Computed values

At the r²SCAN+rVV10 level, 3R-MoSe$_{2}$ shows an energy above the hull (EAH) of 0.0 meV atom⁻¹, an atomization energy per atom of 4.56 eV atom⁻¹ and a volumetric mass density of 6.81 g/cm3. Experimentally, MoSe2 (P63/mmc) has a cohesive energy of 4.55 eV per atom (heats of formation). Experimentally, MoSe2 (hexagonal, P63/mmc) has a density of 6.9806 g/cm³ (single crystal).

At the r²SCAN+rVV10 level, W2TeS3 [P-6m2] shows an energy above the hull (EAH) of 74 meV atom⁻¹, an atomization energy per atom of 5.40 eV atom⁻¹, a volumetric mass density of 8.28 g/cm3 and a ΔH$_{f}$ (incl. SOC) of -0.616 eV atom⁻¹.

According to r²SCAN+U, NiCoCm$_{2}$O$_{6}$ [R$\bar{3}$] (remark: One compound that might be among its lowest competing phases, Co3Cm4O10 (structure by analogy, space group P2_1/c, with 68 atoms in its primitive cell), went uncalculated, so the energy above the hull may be too low) has an energy above the hull (EAH) of 32 meV atom⁻¹.

At the DFT-r2SCAN level, Ti$_{3}$W(PO$_{4}$)$_{6}$ [R3] shows an energy above the hull (EAH) of 2 meV atom⁻¹, an atomization energy per atom of 5.90 eV atom⁻¹, a volumetric mass density of 3.25 g/cm3 and a ΔH$_{f}$ (incl. SOC) of -2.643 eV atom⁻¹.

According to DFT-r2SCAN, La$_{2}$AgAlS$_{5}$ [Cmc2$_{1}$] has an energy above the hull (EAH) of 48 meV atom⁻¹, an atomization energy per atom of 5.00 eV atom⁻¹ and a volumetric mass density of 4.78 g/cm3.

At the DFT-r2SCAN level, Na$_{2}$Y$_{3}$(TeO$_{3}$)$_{4}$Cl$_{3}$ [C2/c] shows an energy above the hull (EAH) of 0.0 meV atom⁻¹, an atomization energy per atom of 4.80 eV atom⁻¹, a volumetric mass density of 4.71 g/cm3 and a ΔH$_{f}$ (incl. SOC) of -2.224 eV atom⁻¹.

According to r²SCAN+rVV10, Ru$_{3}$(CO)$_{6}$Cl$_{6}$·8H$_{2}$O [P$\bar{1}$] has an energy above the hull (EAH) of 42 meV atom⁻¹, an atomization energy per atom of 4.32 eV atom⁻¹ and a volumetric mass density of 2.48 g/cm3.

At the r²SCAN+rVV10 level, (HCl)(Cl$_{2}$) [P$\bar{1}$] shows an energy above the hull (EAH) of 7 meV atom⁻¹, an atomization energy per atom of 1.98 eV atom⁻¹ and a volumetric mass density of 2.01 g/cm3.

According to r²SCAN+rVV10, FrLiCdPo2 [I-4m2] has an energy above the hull (EAH) of 0.0 meV atom⁻¹, a volumetric mass density of 6.98 g/cm3 and a ΔH$_{f}$ (incl. SOC) of -0.800 eV atom⁻¹.

At the r²SCAN+rVV10 level, Rb$_{3}$Ca$_{2}$SnCl$_{9}$ [P$\bar{3}$m1] shows an energy above the hull (EAH) of 51 meV atom⁻¹, an atomization energy per atom of 3.76 eV atom⁻¹, a volumetric mass density of 2.72 g/cm3 and a ΔH$_{f}$ (incl. SOC) of -2.274 eV atom⁻¹.

According to r²SCAN+rVV10, SrIBr [C2/m] has an energy above the hull (EAH) of 71 meV atom⁻¹, an atomization energy per atom of 3.77 eV atom⁻¹, a volumetric mass density of 3.95 g/cm3 and a ΔH$_{f}$ (incl. SOC) of -2.131 eV atom⁻¹.

According to r²SCAN+rVV10, LiPaSb$_{2}$S$_{6}$ [R3] has an energy above the hull (EAH) of 71 meV atom⁻¹, an atomization energy per atom of 4.21 eV atom⁻¹, a volumetric mass density of 4.44 g/cm3 and a ΔH$_{f}$ (incl. SOC) of -0.954 eV atom⁻¹.

At the DFT-r2SCAN level, La2MgZnS5 [Cmc21] shows an energy above the hull (EAH) of 15 meV atom⁻¹, an atomization energy per atom of 4.84 eV atom⁻¹ and a volumetric mass density of 4.53 g/cm3.

At the r²SCAN+rVV10 level, Cs$_{2}$RbPb$_{2}$I$_{7}$ [I4/mmm] shows an energy above the hull (EAH) of 67 meV atom⁻¹, an atomization energy per atom of 2.78 eV atom⁻¹, a volumetric mass density of 4.53 g/cm3 and a ΔH$_{f}$ (incl. SOC) of -1.168 eV atom⁻¹.

According to r²SCAN+U, CoMn$_{2}$SiO$_{4}$ [Cm] has an energy above the hull (EAH) of 372 meV atom⁻¹ and a volumetric mass density of 4.43 g/cm3.

At the r²SCAN+U+rVV10 level, KCdFeCl$_{5}$ [C2/c] shows an energy above the hull (EAH) of 51 meV atom⁻¹ and a volumetric mass density of 2.98 g/cm3.

According to r²SCAN+U, K$_{2}$Fe(SO$_{4}$)$_{2}$·2H$_{2}$O [P$\bar{1}$] has an energy above the hull (EAH) of 0.0 meV atom⁻¹ and a volumetric mass density of 2.70 g/cm3.

According to DFT-r2SCAN, Na$_{4}$Sr$_{2}$SiP$_{4}$ [Cc] has an energy above the hull (EAH) of 0.0 meV atom⁻¹, an atomization energy per atom of 3.20 eV atom⁻¹ and a volumetric mass density of 2.58 g/cm3.

According to r²SCAN+rVV10, C$_{16}$H$_{14}$Cl$_{2}$Cu$_{2}$N$_{2}$O$_{2}$ [P2$_{1}$/c] has an energy above the hull (EAH) of 248 meV atom⁻¹, an atomization energy per atom of 4.96 eV atom⁻¹ and a volumetric mass density of 1.95 g/cm3.

According to r²SCAN+U, RbNpNbO6 [Imma] has an energy above the hull (EAH) of 34 meV atom⁻¹ and a volumetric mass density of 5.53 g/cm3.

According to DFT-r2SCAN, Na$_{2}$LiAgSe$_{2}$ [Ibam] has an energy above the hull (EAH) of 0.0 meV atom⁻¹, an atomization energy per atom of 3.00 eV atom⁻¹ and a volumetric mass density of 4.23 g/cm3.

At the r²SCAN+U+rVV10 level, CoSeO4·5H2O [P-1] shows an energy above the hull (EAH) of 0.0 meV atom⁻¹ and a volumetric mass density of 2.63 g/cm3. In experiments on CoSeO4·5H2O (P-1), the density is 2.512 g/cm³ (triclinic).

According to DFT-r2SCAN, YAcF$_{6}$ [P4$_{2}$/m] has an energy above the hull (EAH) of 98 meV atom⁻¹, an atomization energy per atom of 6.05 eV atom⁻¹, a volumetric mass density of 5.88 g/cm3 and a ΔH$_{f}$ (incl. SOC) of -4.432 eV atom⁻¹.

At the DFT-r2SCAN level, Sr$_{3}$MgSb$_{2}$O$_{9}$ [P$\bar{3}$m1] shows an energy above the hull (EAH) of 0.0 meV atom⁻¹, an atomization energy per atom of 5.05 eV atom⁻¹, a volumetric mass density of 5.87 g/cm3 and a ΔH$_{f}$ (incl. SOC) of -2.532 eV atom⁻¹.

According to DFT-r2SCAN, monoclinic Ga2S3 [Cc] has an energy above the hull (EAH) of 0.0 meV atom⁻¹, an atomization energy per atom of 3.72 eV atom⁻¹ and a volumetric mass density of 3.58 g/cm3. In the lab, Ga2S3 (Cc) shows a cohesive energy of 3.92 eV per atom (heats of formation) and a density of 3.77 g/cm³ (monoclinic, wurtzite superstructure).

At the DFT-r2SCAN level, Zn$_{2}$MnN$_{3}$ [Cmc2$_{1}$] shows an energy above the hull (EAH) of 40 meV atom⁻¹, an atomization energy per atom of 3.60 eV atom⁻¹ and a volumetric mass density of 5.64 g/cm3.

At the DFT-r2SCAN level, NaTaS3 [C2/c] shows an energy above the hull (EAH) of 21 meV atom⁻¹, an atomization energy per atom of 4.79 eV atom⁻¹, a volumetric mass density of 4.38 g/cm3 and a ΔH$_{f}$ (incl. SOC) of -1.206 eV atom⁻¹.

According to DFT-r2SCAN, RuTeSe [P2$_{1}$3] has an energy above the hull (EAH) of 16 meV atom⁻¹, an atomization energy per atom of 4.14 eV atom⁻¹, a volumetric mass density of 8.51 g/cm3 and a ΔH$_{f}$ (incl. SOC) of -0.438 eV atom⁻¹.

According to r²SCAN+U, NaUCl5 [C2/c] has an energy above the hull (EAH) of 38 meV atom⁻¹ and a volumetric mass density of 3.28 g/cm3.

At the DFT-r2SCAN level, SrBiO(BO$_{3}$) [P2$_{1}$/c] shows an energy above the hull (EAH) of 0.0 meV atom⁻¹, an atomization energy per atom of 5.50 eV atom⁻¹, a volumetric mass density of 6.12 g/cm3 and a ΔH$_{f}$ (incl. SOC) of -2.346 eV atom⁻¹.

At the r²SCAN+rVV10 level, Sn$_{3}$Bi$_{4}$ [P$\bar{4}$3m] shows an energy above the hull (EAH) of 71 meV atom⁻¹, an atomization energy per atom of 2.87 eV atom⁻¹, a volumetric mass density of 7.62 g/cm3 and a ΔH$_{f}$ (incl. SOC) of 0.096 eV atom⁻¹.

According to r²SCAN+rVV10, Fr2NaCmBr6 [Fm-3m] has an energy above the hull (EAH) of 0.0 meV atom⁻¹, a volumetric mass density of 5.42 g/cm3, a total moment μ$_{tot}$ of 7 μB per formula unit and a ΔH$_{f}$ (incl. SOC) of -2.026 eV atom⁻¹.